{"formula": "HfNiPt2", "sg": "#123", "xc": "GAM", "volume [Å³ per atom]": 15.4}
{"formula": "CuSiTm(0001) surface", "sg": "#194", "case": "a half-occupied layer of Tm termination above CuSi", "xc": "r2SCAN", "outer atoms move out from slab middle (Tm) [Å]": -0.33}